DFT (r2SCAN) predicts that AgAl₆ [R3̄m] has a field gradient Vzz (Ag) of 0.68 ×10²¹ V/m² and a field gradient's asymmetry (Ag) of 0.00.
N12 gives RuFe₂AlC [P4/mmm] (spins parallel) (remark: doubtful) a volume of 10.9 Å³/atom.
DFT (r2SCAN) predicts that CuO [P42/mmc] has a quadrupole coupling size (O) of 0.371 MHz and a highest NQR line (O) of 0.101 MHz.
hybrid DFT (HSE06) gives Ba₂Ag₄Zn₂SiGe [Pmn2₁] (2 + 2 superlattice) a density of states within about 0.4 eV of the Fermi level of 0.293 states/eV per atom.
DFT (r2SCAN) gives Sr₂In₃Sn₃ [Pmmm] a field gradient Vzz (Sr) of 0.97 ×10²¹ V/m², a field gradient's asymmetry (Sr) of 0.38, a quadrupole coupling size (Sr) of 7.18 MHz and a highest NQR line (Sr) of 1.18 MHz.
DFT (r2SCAN) gives Nb5P4 [I4/m] an interband ε2 (0.5 eV) of 64, an interband ε2 (0.75 eV) of 41, an interband ε2 (1 eV) of 32, an interband ε2 (1.25 eV) of 31, an interband ε2 (1.5 eV) of 25 and an interband ε2 (2 eV) of 17.
r²SCAN+U gives RaMnO₂Br [Cmcm] a mean electron effective mass of 2.40 m_e.
DFT (r2SCAN) predicts that MgAg₄Ga₄ [C2/m] has an interband ε2 (3 eV) of 9.4 and an interband ε2 (5 eV) of 3.4.